DFT results

Task: estimate the r²SCAN result for Al₂InP₃ (space group Imm2).
Answer: volume 22.0 Å³/atom